Simulation summary

Q: What does LDA give for fluorite-type PtAl2?
A: The unit cell volume is 201.8 Å³, the number of atoms in the cell is 12 and the volume per atom is 16.82 Å³.

Q: What does r²SCAN give for In4SbAs3 (space group Pm-3m, No. 221)?
A: The unit cell volume is 194.5 Å³ and the number of formula units Z is 1.

Task: estimate the SevenNet-0 (machine-learned potential) result for the barium bismuth oxide BaBi2O6 (space group C2/c, No. 15).
Answer: unit cell volume (36 atoms) 649.8 Å³ and volume per atom 18.05 Å³

Task: estimate the rigid-ion Morse (force field) result for MgSnO3 (space group C2/m).
Answer: unit cell volume 239.3 Å³, number of atoms in the cell 20 and volume per atom 11.97 Å³

Task: estimate the PET-OMat-S (machine-learned potential) result for the Sc-Mo-Cr compound ScMoCr4 (space group F-43m, No. 216).
Answer: unit cell volume (24 atoms) 332.1 Å³

Q: What does PET-MAD-S 1.6+D3(BJ) (machine-learned potential) give for CuAlS2 (space group P-4m2)?
A: The unit cell volume is 72.11 Å³ and the number of atoms in the cell is 4.

Task: estimate the MACE-MPA-0 (machine-learned potential) result for the barium copper bismuth sulfide BaCuBiS3 (space group P21/m, No. 11).
Answer: unit cell volume (Z = 2) 312.5 Å³

Q: What does mBEEF give for Hf6InGaN (space group P3m1)?
A: The unit cell volume is 165.5 Å³, the number of atoms in the cell is 9 and the volume per atom is 18.39 Å³.

Q: What does r²SCAN+rVV10 give for the cesium praseodymium mercury selenide CsPrHgSe3 (space group Cmcm, No. 63)?
A: The unit cell volume is 780.0 Å³, the number of formula units Z is 4 and the volume per atom is 32.50 Å³.

Task: estimate the r²SCAN result for ordered Sc0.25In0.75N (space group Pm-3m, No. 221).
Answer: unit cell volume 98.76 Å³ and number of atoms in the cell 8

Task: estimate the EAM (force field) result for the Pt-Pd-Ni compound PtPdNi2 (space group R-3m, No. 166).
Answer: unit cell volume (hexagonal axes) 318.1 Å³, number of formula units Z 6 and volume per atom 13.25 Å³

Task: estimate the r²SCAN result for the Ba-Mg-Ga compound BaMg2Ga4 (space group Immm, No. 71).
Answer: unit cell volume 335.0 Å³ and number of atoms in the cell 14

Q: What does r²SCAN give for the iridium palladium antimonide IrPdSb (space group P21/m, No. 11)?
A: The unit cell volume (6 atoms) is 106.1 Å³.

Task: estimate the r²SCAN+rVV10 result for Sr2GeSe4 (space group Ama2).
Answer: unit cell volume (28 atoms) 804.2 Å³

Task: estimate the Stillinger-Weber (force field) result for Zn6SeTe5 (space group R3, No. 146).
Answer: unit cell volume (hexagonal axes) 984.0 Å³ and number of atoms in the cell 36

Task: estimate the LDA result for 2H-CuGaO2.
Answer: unit cell volume (Z = 2) 86.24 Å³